At the MS-PBEl level, Pt4Al (I4/m, No. 87) shows an average volume per atom of 14.7 Å³/atom.